DFT results

With r2SCAN, we obtain for monoclinic La4TiV4O15 in C2/c a volume of the unit cell (Z = 4) of 1158 Å³.

Calculations on rhombohedral La2MgMoO6 in R-3 with PBE yield a volume of the conventional unit cell (hexagonal axes, 30 atoms) of 383.5 Å³ and a volume per atom of 12.78 Å³.

Calculations on hcp In in P63/mmc with mBEEF yield a cell volume V of 52.72 Å³ and a number of atoms in the cell of 2.

With PBEsol, we obtain for hexagonal BaPdC3 in P6/mmm a unit cell volume of 159.2 Å³ and a number of atoms in the cell of 10.

Calculations on Cs2KTlCl6 in Fm-3m with HSE06 yield a unit cell volume of 1398 Å³, a number of atoms in the cell of 40 and a volume per atom of 34.96 Å³.

With r2SCAN, we obtain for rhombohedral Li2TiWO6 in R3 a cell volume V (hexagonal axes, 30 atoms) of 299.7 Å³.

With r2SCAN+rVV10, we obtain for Tl2Ti2O5 in C2/m a volume of the unit cell of 286.2 Å³ and a number of formula units Z of 2.

Calculations on Cu4GeP8 in I41/a with r2SCAN yield a cell volume (52 atoms) of 859.0 Å³ and a volume per atom of 16.52 Å³.

With r2SCAN+SOC, we obtain for orthorhombic TiWPtAl3 in Amm2 a volume of the conventional unit cell (12 atoms) of 180.2 Å³.

With mBEEF, we obtain for cubic Cs2SrCdBr6 in Fm-3m a conventional cell volume of 1563 Å³ and a number of formula units Z of 4.

With HISS+SOC, we obtain for InGa3Al2As6 in Cm a unit cell volume (24 atoms) of 560.7 Å³.

With LDA, we obtain for tetragonal Cr4Ga in I4/m a unit-cell volume of 113.0 Å³ and a number of atoms in the cell of 10.

With r2SCAN+rVV10, we obtain for tetragonal Cs2ZnCo2Te4 in P42/nnm a unit cell volume (18 atoms) of 580.0 Å³ and a volume per atom of 32.22 Å³.

With r2SCAN+rVV10, we obtain for RbAuSe in Cmcm a unit cell volume (12 atoms) of 377.2 Å³ and a volume per atom of 31.43 Å³.

Calculations on rhombohedral Mn2NBr in R-3m with r2SCAN+rVV10 yield a unit cell volume (hexagonal axes, 12 atoms) of 177.5 Å³.

Calculations on tetragonal NaAlGe in P4/nmm with RPBE yield a volume of the conventional unit cell (6 atoms) of 134.9 Å³.

With r2SCAN+U+rVV10, we obtain for FrFe2Cl8 in C2/m a cell volume of 678.3 Å³ and a number of atoms in the cell of 22.

Calculations on rhombohedral Gd3AgGa5 in R32 with r2SCAN yield a cell volume V (hexagonal axes, 27 atoms) of 573.8 Å³.

With r2SCAN, we obtain for rhombohedral Ag2ZrTeO6 in R-3 a volume of the conventional unit cell (hexagonal axes) of 368.1 Å³ and a number of atoms in the cell of 30.

Calculations on tetragonal SnF2 with LDA yield a volume of the conventional unit cell of 195.3 Å³ and a number of formula units Z of 4.

Calculations on monoclinic CaRuInGe2 in C2/m with r2SCAN yield a cell volume V (Z = 4) of 415.4 Å³ and a volume per atom of 20.77 Å³.

Calculations on CoFe in Pm-3m with PBEsol yield a unit cell volume of 21.89 Å³ and a number of atoms in the cell of 2.

With GFN1-xTB (tight binding), we obtain for orthorhombic ZrTiVN4 in Cmc21 (remark: doubtful: it relaxed to a cell whose proportions differ from the given one's by over 8%) a cell volume V of 244.5 Å³ and a number of formula units Z of 4.

Calculations on tetragonal YAlO2S in P4mm with HISS yield a unit-cell volume of 72.04 Å³, a number of formula units Z of 1 and a volume per atom of 14.41 Å³.

Calculations on monoclinic RbPbYO3 in P21/m with r2SCAN+rVV10 yield a volume of the conventional unit cell of 217.7 Å³, a number of formula units Z of 2 and a volume per atom of 18.14 Å³.

With r2SCAN, we obtain for hexagonal Au2Pb3 in P63/mmc a volume of the conventional unit cell (10 atoms) of 270.9 Å³.

Calculations on orthorhombic CoPtGeSi in Pmc21 with r2SCAN yield a unit cell volume of 110.6 Å³ and a number of atoms in the cell of 8.

Calculations on CdHg2Zn2S5 in R3m with PET-OMAD-S (machine-learned potential) yield a unit cell volume (hexagonal axes) of 679.6 Å³ and a number of atoms in the cell of 30.

With r2SCAN, we obtain for Al2CS in R3m a cell volume V (hexagonal axes) of 185.2 Å³ and a number of atoms in the cell of 12.

Calculations on monoclinic Gd3Mg5Tl4 in P2/m with r2SCAN yield a unit cell volume (12 atoms) of 301.3 Å³.

Calculations on LuB2C2 in P4/mbm with r2SCAN yield a unit-cell volume of 96.80 Å³ and a number of formula units Z of 2.

With PET-OMat-S (machine-learned potential), we obtain for monoclinic CaCo3ZnAl in P2/m a volume of the unit cell of 91.93 Å³ and a number of formula units Z of 1.